| Compound | Space group | System | measured | Functional | Remark | Energy of formation [eV/atom] |
|---|---|---|---|---|---|---|
| RaErAgTe3 | No. 63 | - | - | r²SCAN+rVV10 | - | -1.44 |
| CsTlPuTe3 | No. 11 | - | - | r²SCAN+rVV10 | - | -1.01 |
| Ag5Sn4 | No. 139 | - | - | vdW-DF-cx | doubtful: it includes the strain energy of another functional's geometry | 0.05 |
| RbLiCuPO4 | No. 145 | - | - | r2SCAN meta-GGA | - | -2.02 |
| ordered InSb0.125As0.875 | No. 216 | - | - | r²SCAN+rVV10 | - | -0.33 |
| CaIrSi | No. 62 | - | - | DFT (PBEsol) | - | -0.80 |
| CuCrTaO6 | P42nm | - | - | r²SCAN+U | - | -2.02 |
| LiCu5I6 | No. 156 | - | - | r²SCAN+rVV10 | - | -0.36 |
| NiRh2Ir | No. 47 | - | - | r2SCAN meta-GGA | - | 0.01 |
| LiNaAlGaS4 | I-4 | - | - | optB86b-vdW | - | -1.23 |
| CdTiO3 | Pna21 | - | CdTiO3 (phase not stated): formation enthalpy = -1231.8 kJ/mol, or -2.5535 eV/atom (298 K) | HSE06 hybrid DFT | - | -2.35 |
| HfRh2Ga | No. 139 | - | - | r2SCAN meta-GGA | - | -0.98 |
| Hf2ZrTaN4 | P3m1 | - | - | DFT-LDA | doubtful: it includes the strain energy of another functional's geometry | -2.19 |
| Co2CrAl | No. 123 | - | - | r2SCAN meta-GGA | - | -0.17 |
| LaPdAl | No. 189 | - | - | r2SCAN meta-GGA | - | -0.83 |
| Ta4Zr2C3 | P3m1 | - | - | r2SCAN meta-GGA | - | -0.68 |
| Na3B5O9·H2O | No. 29 | - | - | r2SCAN meta-GGA | - | -2.31 |
| Hf3MoC2Si2 | No. 156 | - | - | r²SCAN+rVV10 | - | -0.73 |
| Ce5CuSn3 | No. 193 | - | - | r2SCAN meta-GGA | - | -0.63 |
| Gd3Mg3HgGa2 | No. 189 | - | - | r2SCAN meta-GGA | - | -0.53 |
| ZrTiTa2Co2 | No. 65 | 1 + 1 superlattice | - | MACE-MPA-0 (machine-learned potential) | - | -0.25 |
| β-LiSn | - | - | LiSn (ζ): formation enthalpy = -70.2 kJ/mol | r2SCAN meta-GGA | - | -0.33 |
| MgAgAlTe3 | No. 8 | - | - | PBEsol+D3 | doubtful: it includes the strain energy of another functional's geometry | -0.41 |
| tetragonal rutile vanadium dioxide | - | - | formation enthalpy = -713 kJ/mol (tetragonal) | DFT (PBEsol) | - | -2.43 |
| Cs2ScPu3O12 | No. 12 | - | - | r²SCAN+U | - | -2.66 |
| half-Heusler niobium iron antimonide | - | - | - | r2SCAN meta-GGA | - | -0.26 |
| In3GaO6 | Ia-3 | - | - | HSE06 hybrid DFT | - | -1.67 |
| ordered Sn0.5Si0.5Pb3 | No. 156 | - | - | DFT (PBEsol) | - | 0.36 |
| BiCuO3 | No. 14 | - | - | r2SCAN meta-GGA | - | -0.93 |
| Rb2In3 | No. 139 | - | - | r2SCAN meta-GGA | - | -0.27 |
| Hf2Ti2Pd | I4/mmm | no spin | - | r2SCAN meta-GGA | - | -0.26 |
| Ca6Sn2NSe | Fm-3m | - | - | r²SCAN+rVV10 | - | -1.14 |